Simulation summary

r²SCAN run on Ca4Tc5O20 (I41/a) finished: D_calc = 4.10 g cm⁻³, energy above the convex hull of competing phases = 20 meV per atom, cohesive energy = 5.44 eV per atom, total DOS at the Fermi energy = 0.23 per eV per atom
r2SCAN+rVV10 run on PuCa2SrTe4 (P2/m) finished: computed band-gap energy = 0.0 eV
r2SCAN+U run on FeF2 (Pbcn) finished: effective electron mass in the c direction = 0.51 m_0, electron effective mass me* along the a direction = 0.56 m_0, conduction-band effective mass along b = 0.60 m_0
r2SCAN+rVV10 run on EuPSe3 (P21/c), at 600 K finished: phonon frequency at which cumulative κ_lat reaches 50% of the total = 27 1/cm, phonon frequency at which cumulative κ_lat reaches 90% of the total = 66 1/cm
r²SCAN run on GaInZnTe2S2 (P1) finished: lattice parameter a = 5.552 Å, cell parameter along the b axis = 5.812 Å, length of lattice vector c = 7.027 Å, D_calc = 4.945 g cm⁻³, mean nearest-neighbor separation = 2.435 Å
r²SCAN run on BaBiO4B (C2/m) finished: highest lattice vibrational frequency = 1355 1/cm, ωLO,max at Γ = 1355 1/cm, average phonon frequency = 399 1/cm, TD derived from the average phonon frequency = 766 K, widest phononic band gap = 329 1/cm, phonon zero-point energy EZP = 74.3 meV per atom
r2SCAN+U run on K2MoB2O6 (P-1) finished: effective hole mass along a direction 5 degrees from the crystallographic b axis = 1.9 m_0, valence-band hole effective mass at an angle of 6° to the reciprocal axis a* = 7.8 m_0, effective mass of holes at 19° to the ab-plane normal = 23 m_0
WC run on In2Au (I4/mcm) finished: density of states within about 0.2 eV of the Fermi energy = 0.367 states/eV per atom
r²SCAN run on ThB4 (P4/mbm) finished: DOS at EF = 0.21 per eV per atom
r2SCAN and HSE06 run on RuInCa2O6 (C2/m) finished: electronic dielectric constant = 5.06, lattice contribution to the static dielectric constant = 21.2, refractive index (RI) = 2.25, n_max − n_min = 0.044, sub-bandgap reflectance = 0.148, electronic polarizability = 16.9 Å³ per formula unit
r²SCAN run on Ga2CuHf (P4/mmm) finished: reflectance at 450 nm = 53 %, reflectance at 550 nm = 51 %, reflectance at 633 nm = 48 %, reflectance at 650 nm = 48 %
r²SCAN run on PdFeCa2O6 (P2_1/c), element: Fe finished: span of ⁵⁷Fe chemical isomer shifts among the iron sites = 0.00 mm/s, ⁵⁷Fe quadrupole splitting = 0.18 mm/s
GGA-PBEsol run on GaB2P3 (Imm2) finished: lattice parameter a = 3.370 Å, cell parameter along the b axis = 10.20 Å, length of lattice vector c = 4.879 Å, D_calc = 3.650 g cm⁻³, mean nearest-neighbor separation = 2.025 Å
r²SCAN run on La2CuAu2 (C2/m) finished: DOS at EF = 0.76 per eV per atom
r²SCAN run on VZn2BiO6 (P-1), (010) surface, terminated by ZnO over O finished: position of filled surface states above the valence band edge = 0.18 eV, direction-averaged surface stress (tensile positive) = -1.5 N/m
r²SCAN run on Cu2PdMgSc4 (R-3m) finished: Pd quadrupolar coupling constant CQ (absolute value) = 47.3 MHz, Pd NQR frequency ν_NQR (highest line) = 14.2 MHz, Vzz(Cu) = 0.79 ×10²¹ V/m², EFG asymmetry parameter η at the Cu site = 0.00, Cu quadrupolar coupling constant CQ (absolute value) = 4.22 MHz, Cu NQR frequency ν_NQR (highest line) = 2.11 MHz
r²SCAN run on Pb2NiZr6 (P-62m) finished: unscreened intraband plasma energy = 3.51 eV, minimum unscreened plasma energy over polarizations = 2.05 eV, lowest bulk plasmon energy = 15.87 eV, percentage of solar radiation absorbed by an opaque slab = 46 %, daylight transmission at 10 nm thickness = 29 %, width of the photon-energy range with hyperbolic dispersion = 0.00 eV
r²SCAN run on Mo3Ta (P4/nmm), (214) surface finished: γ_surf = 3.2 J m⁻²
r2SCAN+U run on NbMnLaCaO6 (Pc) finished: Vzz(Nb) = 9.93 ×10²¹ V/m², EFG asymmetry parameter η at the Nb site = 0.20, Nb quadrupolar coupling constant CQ (absolute value) = 76.8 MHz, Nb NQR frequency ν_NQR (highest line) = 12.8 MHz
r2SCAN+D3(BJ) run on C8H9N3O2Se2 (P-1), constrained to the C8H9N3O2S2 lattice finished: isotropic shear modulus μ (Hill approximation) = 8.41 GPa, modulus of elasticity (Hill average) = 22.31 GPa, Poisson's ratio (Hill) = 0.327
r²SCAN run on ordered Zr0.75Ti0.25 (Cmcm) finished: zirconium 4d density of states at the Fermi energy per eV per zirconium atom = 0.65, titanium 3d density of states at the Fermi energy per eV per titanium atom = 0.93
r²SCAN run on Cu2CaSi2 (I4/mmm), (101) surface finished: WF = 2.7 eV
at 0 K, r2SCAN run on ordered Hg0.5Zn0.5I2 (I-4) finished: maximum clamped Pockels coefficient r^S = 14.74 pm/V, maximum ratio of clamped n³r to the dielectric constant in the field direction = 15.37 pm/V, constant-strain EO figure of merit n³r in the most favorable direction = 135.3 pm/V
r2SCAN+rVV10 run on PuBiK2Se4 (P2/m) finished: mean atomic volume = 30 Å³/atom